Simulation summary

Within r²SCAN+rVV10, Pnma GdAlO3(001) on Fm-3m LiCl(100) is found to have a work of separation of 0.77 J/m², a shortest distance across of 1.91 Å and an interface dipole of 0.09 eV.

Within r²SCAN+rVV10, Fm-3m YSe(100) on Fddd TiSi2(001), fit 3 is found to have a work of separation of 1.80 J/m², a shortest distance across of 2.74 Å and a contact potential of -0.948 eV.

Within r²SCAN+rVV10, a TiAlN2(001) (P4/mmm) [rock salt (100)]/As2S3(010) (P2_1/c) junction (remark: this method failed a lab check: work of separation) is found to have a work of separation of 1.56 J/m².

Within r²SCAN+rVV10, P63/mmc Ti(10-11) on Pm-3m SrTiO3(100) (remark: this method failed a lab check: work of separation) is found to have a work of separation of 3.26 J/m².

Within r²SCAN+rVV10, a Ti3Al(10-10) (P6_3/mmc)/BeO(11-20) (P6_3mc) junction (remark: this method failed a lab check: work of separation) is found to have a work of separation of 1.16 J/m².

a RuO2(100) (P4_2/mnm)/AlP(110) (F-43m) junction was studied in r²SCAN+rVV10 (remark: this method failed a lab check: work of separation), where its work of separation equals 2.11 J/m².

Within r²SCAN+rVV10, a MgF2(101) (P4_2/mnm)/ZnAs(001) (Pbca) junction is found to have a work of separation of 0.291 J/m², a shortest distance across of 2.16 Å and an interface dipole of -0.188 eV.

an YPd3(100) (Pm-3m)/W(100) (Im-3m) junction was studied in r²SCAN+rVV10, where its work of separation equals 4.49 J/m², its shortest distance across equals 2.46 Å and its contact potential equals 0.336 eV.